orthorhombic yttrium fluoride, Au$_{i}$ diffusion, q=-1; DFT-HSE06; energy barrier for three-dimensional migration 0.92 eV
Ba$_{3}$LaIrO$_{6}$ (R-3c, rhombohedral), at 600 kelvin; DFT-r2SCAN; cubic anharmonic force as a percentage of the harmonic force at classical thermal displacements 24; four-phonon share of heat-carrying phonon scattering in per cent 8; off-diagonal contribution to lattice thermal conductivity in percent 21
ordered PbZnS$_{0.5}$Se$_{1.5}$ (R3m, rhombohedral), constrained to the Hg$_{2}$Zn$_{2}$SSe$_{3}$ lattice; DFT-r2SCAN; frequency of the lowest Γ-point optical mode (negative values denote imaginary frequencies) -51.50 cm-1
Zr3Au2Al (P4/mmm); DFT-r2SCAN; Zr 4d PDOS per atom integrated over occupied states 3.2; centre of gravity of the occupied Zr 4d states with respect to the Fermi energy -1.91 eV; Au 5d PDOS per atom integrated over occupied states 9.5; centre of gravity of the occupied Au 5d states with respect to the Fermi energy -5.11 eV; Al 3p PDOS per atom integrated over occupied states 2.3; centre of gravity of the occupied Al 3p states with respect to the Fermi energy -2.60 eV
cesium hexachloroantimonate (R-3, rhombohedral); HISS; average volume per atom 32.5 Å³ per atom
C$_{32}$H$_{30}$S$_{2}$ (P-1, triclinic); r2SCAN+rVV10 shifted to the HSE06 gap; n$_{∞}$ 1.89; high-frequency dielectric constant 3.58; index of refraction at 589 nm 2.04; optical anisotropy Δn in the long-wavelength limit 0.411; birefringence value (Δn) at λ = 589 nm 0.648; optical absorption edge at 1 μm⁻¹ (direct transitions only) 2.84 eV
trigonal yttrium oxysulfide; DFT-r2SCAN; convex hull distance ΔE$_{hull}$ 0.0 meV/atom; cohesive energy 6.89 eV atom⁻¹; density 4.89 g cm⁻³; vs lab value: density = 4.9 g/cm³ (Tb-activated phosphor)
Li2BaSrSb2 (P-3m1); DFT-r2SCAN; direction-averaged hole mass m$_{h}$ (harmonic mean) 0.236 m0
CClN (Pmmn, orthorhombic), P = 4.5 GPa; DFT-r2SCAN; conduction-band effective mass 0.75 m0
MgCu$_{2}$(100) deposited on TiAl$_{3}$(001); r2SCAN+rVV10; work of separation 2.92 J/m²; shortest interatomic distance across the interface 2.35 Å; Φ(MgCu$_{2}$) − Φ(TiAl$_{3}$) -0.01 eV
In$_{5}$GaP$_{4}$Sb$_{2}$ (C222, orthorhombic), +0.5% strain applied along the [010] axis; DFT-HSE06; frequency of the lowest Γ-point optical mode (negative values denote imaginary frequencies) 49.16 cm-1
Sr$_{3}$PbS$_{4}$ (I4/mmm, tetragonal); DD-RSH-CAM with spin-orbit coupling; calculated E$_{g}$ 1.91 eV
C$_{6}$H$_{6}$Au$_{2}$N$_{4}$Sn (C2/c, monoclinic); r2SCAN+rVV10; stiffness coefficient c$_{11}$ 50.7 GPa; stiffness coefficient c$_{12}$ 13.0 GPa; stiffness coefficient c$_{13}$ 35.7 GPa; stiffness coefficient c$_{22}$ 15.3 GPa; stiffness coefficient c$_{23}$ 7.3 GPa; stiffness coefficient c$_{33}$ 51.5 GPa
NbW$_{5}$Mo$_{4}$ (P4/mmm, tetragonal), neutral W vacancy defect (VW), 1d site (0.5, 0.5, 0.5), under W-rich conditions; DFT-r2SCAN; unrelaxed E$_{form}$ 3.29 eV; ΔM$_{net}$ 0.0 Bohr magnetons
FeIrZn (Imm2); DFT-r2SCAN; lightness (L*) 79; redness (a*) 2; CIELAB yellow-blue coordinate b* 0.00; chroma in the CIE L*a*b* colour space 2
Ba$_{2}$Sn$_{3}$O$_{8}$ (R-3m, rhombohedral); DFT-r2SCAN; E$_{f}$ -2.22 eV atom⁻¹
Mg$_{5}$Cu$_{3}$ (P4/mmm, tetragonal); DFT-r2SCAN; R(450 nm) 81 %; R(550 nm) 79 %; R(633 nm) 81 %; R(650 nm) 80 %
In6P4SbAs (Cm), +3% biaxial strain in the (010) plane; DFT-PBEsol; frequency of the lowest Γ-point optical mode (negative values denote imaginary frequencies) 35.49 cm-1
NiPS3 (C2/m), at 600 K; r2SCAN+rVV10; 50% thermal conductivity accumulation frequency at 100 nm grain size 69 cm-1; 90% thermal conductivity accumulation frequency at 100 nm grain size 128 cm-1
ScCuGe (P-62m, hexagonal); DFT-HSE06; calculated E$_{g}$ 0.00 eV
NbPt$_{4}$ (I4/m, tetragonal); DFT-HSE06; single-crystal elastic constant C33 375.4 GPa; single-crystal elastic constant C44 119.8 GPa; Poisson's ratio (Hill) 0.349; aggregate compressional wave velocity V$_{P}$ 4.586 km/s; shear sound speed (polycrystalline) 2.210 km/s; Θ$_{D}$ (elastic) 297.0 K
Y$_{2}$Cu$_{5}$Zn$_{5}$ (Pmmm, orthorhombic); DFT-r2SCAN; λ$_{dip}$ (reflectance) 390 nm; minimum reflectance of the dip 35 %
K$_{2}$GaO$_{2}$F (P-3m1, trigonal); BEEF-vdW (remark: doubtful); direction-averaged hole mass m$_{h}$ (harmonic mean) 5.357 m0
arsenic pentasulfide (C2/c, monoclinic); DFT-HSE06; high-frequency dielectric constant 6.31; refractive index 2.51; optical birefringence 0.858; normal-incidence reflectivity from ε$_{∞}$ 0.185; electronic polarizability 26.9 Å³ per formula unit; vs lab value: As2S5 (amorphous): refractive index = 2.2 (at 633 nm)